Calculated properties

With r2SCAN+U, we obtain for Mo16YO44 in P1 a V_zz(Y) of -0.85 ×10²¹ V/m² and an asymmetry parameter of the electric field gradient at Y of 0.70.
Calculations on PdHfMg in P4/nmm with r2SCAN meta-GGA yield an unscreened Drude ħω_p of 5.15 eV, a minimum unscreened plasma energy over polarizations of 4.36 eV, a position of the lowest plasmon resonance of 12.20 eV, an opaque-surface solar absorptance α_sol of 41 %, a T_lum (film thickness 10 nm) of 20 % and a hyperbolic bandwidth of 0.00 eV.
Calculations on Ag5IrMg6 in Immm with r2SCAN meta-GGA yield an Ir 5d partial density of states at the Fermi level per eV per Ir atom of 0.59 and an Ag 4d partial density of states at the Fermi level per eV per Ag atom of 0.031.
With r2SCAN meta-GGA, we obtain for Co2LiP2 in I4/mmm a D(E) averaged from about 0.2 eV below to about 0.2 eV above E_F of 0.501 states/eV per atom.
Calculations on I substituting for O in glassy O-Zr (33.3 at.% Zr, balance O) (⟨E_f⟩ over sites, E_F − E_VBM = 0 eV, reservoirs: I2 solid and O2 molecules) with r2SCAN meta-GGA (remark: the same calculation in HSE06 failed its lab check; a learned potential made the glass) yield a defect formation energy (q = +1) of 4.24 eV, a defect formation energy (q = 0) of 7.76 eV and a defect formation energy (q = -1) of 11.52 eV.
Calculations on the Sn 3d5/2 core level of Pb7SnTe8 in Fm-3m with HSE06 hybrid DFT yield a binding energy below the valence band edge of 483.07 eV.
Calculations on KC6O3NH2Cl2 in P-1 with r2SCAN+rVV10 yield an enthalpy of formation of -0.40 eV/atom.
With r2SCAN with spin–orbit coupling, we obtain for Co3FeTi2 in R-3m a m_orb(Co) for M ∥ c of 0.079 Bohr magnetons, a μ_orb of Fe (spins ∥ a) of 0.048 Bohr magnetons and a μ_orb of Co (spins ∥ a) of 0.077 Bohr magnetons.
Calculations on Ni3W4 in P6/mmm with DFT (PBEsol) yield a min. optical phonon freq. at Γ (imag. as negative) of 49.08 cm⁻¹.
Calculations on BiMg3V16O36 in P1 with r2SCAN+U yield an average volume per atom of 11.8 Å³/atom.
Calculations on a (10-10) slab of SnAuGd in P63mc (4.0-Å-thick slab) with DFT (PBEsol) yield a D(E) averaged from about 0.2 eV below to about 0.2 eV above E_F of 1.519 states/eV per atom, a spin polarisation near the Fermi level of -47.00 % and a largest atomic spin magnetic moment of 7.040 Bohr magnetons.
Calculations on Li6CuCl8 in I4/mmm with HSE06 hybrid DFT yield a calculated bandgap of 2.34 eV.
With r2SCAN meta-GGA, we obtain for Pr2O5C in Cmcm an enthalpy of formation of -2.94 eV/atom.
With r2SCAN meta-GGA, we obtain for a (103) slab of Ni2BiSr5O10 in I4/mmm (top layer O, then Sr) a workfunction of 3.61 eV.
With r2SCAN+rVV10, we obtain for NaH4PO8S in P21 a vib. free energy (50 K) of 147 meV per atom, a vib. free energy (100 K) of 145 meV per atom, a vib. free energy (200 K) of 137 meV per atom, a vib. free energy (298 K) of 124 meV per atom, a vib. free energy (600 K) of 59 meV per atom and a vib. free energy (1000 K) of -72 meV per atom.
With r2SCAN on a learned potential's paths, we obtain for O vacancy diffusion in MoY6O12 in R-3 (ion charge: -2, path: the easiest) (remark: The barrier in all three directions came out 0.07 eV below that of the easiest path, which can't be so. The two calculations differ in their size corrections or in the hops that they took to DFT, and both are that unsure) a migration energy of 0.83 eV.
Calculations on ZrCe2GeN5 in Cmc21 with r2SCAN meta-GGA yield a volume magnetization μ_0M of 0.014 T and a P(E_F) of 14 %.
With HSE06 with spin–orbit coupling, we obtain for In0.875Ga0.125Sb/InSb on In0.875Ga0.125Sb(001) a conduction band step from In0.875Ga0.125Sb to InSb of 0.072 eV, a valence band step from InSb to In0.875Ga0.125Sb of -0.021 eV, a calculated band gap of In0.875Ga0.125Sb of 0.051 eV and a calculated band gap of InSb of 0.103 eV.
With r2SCAN meta-GGA, we obtain for orthorhombic perovskite sodium tantalum oxide in Pnma a mean atoms-in-molecules (AIM) basin volume for Na of 8.0 Å3, a mean atoms-in-molecules (AIM) basin volume for Ta of 8.9 Å3 and a mean atoms-in-molecules (AIM) basin volume for O of 13.9 Å3.
With r2SCAN meta-GGA, we obtain for a neutral vacant O site in Os3Rb2O5Cl7 in C2/c (under O-rich growth conditions, 4a site at x = 0, y = 0, z = 0) an energy of formation with atoms fixed at their unrelaxed positions of 4.26 eV and a total moment difference (final − initial) of 2.1 Bohr magnetons.
Calculations on NiAg2K3Cl9 in P-3m1 with r2SCAN+U+rVV10 yield a d_NN(Ni–Cl) of 2.38 Å, a d_NN(Ag–Cl) of 2.50 Å and a d_NN(K–Cl) of 3.46 Å.
Calculations on LuSbTe in I4/mmm with MACE-MPA-0 (machine-learned potential) yield a Hill shear modulus of 32.40 GPa, a Young's modulus (Voigt–Reuss–Hill average) of 82.79 GPa, a single-crystal elastic constant C11 of 104.1 GPa, a single-crystal elastic constant C12 of 57.56 GPa, a single-crystal elastic constant C13 of 31.76 GPa and a single-crystal elastic constant C33 of 109.2 GPa.
With r2SCAN with HSE06 band edges, we obtain for Cl substituting for O in tilasite (CaMgAsO4F) (Wyckoff site 8f, x = 0.18, y = 0.44, z = 0.92) a zero-phonon line energy E_ZPL for capture of a hole by the defect with charge -1 of 3.86 eV, a Franck–Condon shift for hole capture at charge -1 of 1.50 eV, an average phonon energy ⟨ħω⟩ for hole trapping at a defect of charge -1 of 61 meV, a lower-bound Huang-Rhys factor for capture of a hole by the defect with charge -1 of 24.7, a classical energy barrier for hole capture by multiphonon emission at charge -1 of 0.93 eV and a peak photon energy emitted if hole capture by the -1 charge state is radiative of 2.36 eV.
With r2SCAN meta-GGA, we obtain for LaMgAuIn in F-43m an imaginary dielectric function ε_2 (interband only) at 3 eV of 12 and an imaginary dielectric function ε_2 (interband only) at 5 eV of 5.5.
With r2SCAN meta-GGA, we obtain for CoWP2 in P63/mmc a percentage lattice strain Δa/a at 1% volume dilatation of 0.36 and a Δc/c (%) per 1% ΔV/V of 0.28.
With optB88-vdW, we obtain for ordered PbS0.25Se0.5Te0.25 in P2/m (-1.6% equibiaxial strain in (001)) an E(ε) − E(0) of 3.459 meV per atom and a direction-averaged in-plane stress σ_ip (positive for tension) of -1.141 GPa.
With r2SCAN meta-GGA, we obtain for Ga6RuMg2 in P-3m1 a Ru 4d partial density of states at the Fermi level per eV per Ru atom of 0.62, a Ga 4s partial density of states at the Fermi level per eV per Ga atom of 0.042 and a Ga 4p partial density of states at the Fermi level per eV per Ga atom of 0.24.
With r2SCAN meta-GGA, we obtain for ordered Ba1.5Sr0.5GeO3 in P-3m1 (-2% equibiaxial strain in (10-10)) (remark: doubtful) an electron effective mass of 1.20 m_0.
Calculations on IrNi4Co5 in P1 with r2SCAN meta-GGA yield a magnitude of the Co spin magnetic moment with spin-orbit coupling of 2.01 Bohr magnetons, a magnitude of the Ni spin magnetic moment with spin-orbit coupling of 0.80 Bohr magnetons, a magnitude of the Ir spin magnetic moment with spin-orbit coupling of 0.70 Bohr magnetons and a net spin magnetic moment including spin–orbit interaction of 13.03 μB per formula unit.
With r2SCAN+rVV10 with HSE06 band edges, we obtain for tetragonal Na2HgO2 (001) grown on tetragonal SnO2 (110), lattice match 2 a valence band step from SnO2 to Na2HgO2 of 2.30 eV and a conduction band step from SnO2 to Na2HgO2 of 2.24 eV.
Calculations on AgPdBr6 in C2/m with mBEEF (remark: doubtful: it includes the strain energy of another functional's geometry) yield an enthalpy of formation of -0.33 eV/atom.
With r2SCAN meta-GGA, we obtain for UPt4Au in F-43m an enthalpy of formation of -0.68 eV/atom.